First-principles data

PET-OMat-S (machine-learned potential) gives PdInBi [P63mc] a unit cell volume of 151.7 Å³ and a number of formula units Z of 2.

LDA+SOC gives trigonal IrAgK2H6 [P-3m1] a volume of the conventional unit cell (10 atoms) of 139.8 Å³.

PET-OMat-S (machine-learned potential) gives rhombohedral Ni3RuSi4 [R3] a unit cell volume (hexagonal axes) of 283.2 Å³ and a number of formula units Z of 3.

PET-OMAD-S (machine-learned potential) gives hexagonal dizirconium silicide [P-62m] a unit cell volume of 173.2 Å³ and a number of atoms in the cell of 9.

r²SCAN+U gives monoclinic Fe2Cu4O5 [C2] a cell volume V (44 atoms) of 624.8 Å³ and a volume per atom of 14.20 Å³.

r²SCAN predicts that C14 Ru2Y has a cell volume V of 211.6 Å³ and a number of formula units Z of 4.

PBEsol gives monoclinic IrTiSi2 [P2_1/m] a unit cell volume of 111.6 Å³ and a number of atoms in the cell of 8.

PBEsol gives orthorhombic ordered InP0.25As0.75 [Amm2] a unit cell volume of 440.4 Å³ and a number of atoms in the cell of 16.

r²SCAN gives Cs2AuPI6 [P4/mmm] a conventional cell volume (10 atoms) of 389.9 Å³.

MACE-MPA-0 (machine-learned potential) predicts that orthorhombic Hf4Sr4O11 [Amm2] has a conventional cell volume of 558.9 Å³ and a number of atoms in the cell of 38.

r²SCAN predicts that MnRh12Pt3 [P4/mmm] has a unit cell volume (Z = 1) of 224.2 Å³.

r²SCAN+rVV10 gives tetragonal VMg4O5 [I4/m] a volume of the conventional unit cell of 187.8 Å³ and a number of formula units Z of 2.

optPBE-vdW gives rhombohedral Cu2Ca2BaSi2 [R-3m] a unit cell volume (hexagonal axes) of 562.9 Å³ and a number of formula units Z of 3.

SCAN gives tetragonal ordered ZnGe0.5Si0.5N2 [I-42m] a volume of the unit cell of 171.8 Å³ and a number of atoms in the cell of 16.

r²SCAN gives triclinic V7AgCa12O32 [P1] a cell volume (Z = 1) of 679.6 Å³.

r²SCAN+D3(BJ) gives orthorhombic BiCuSeCl2 [Cmcm] a cell volume (Z = 4) of 452.5 Å³.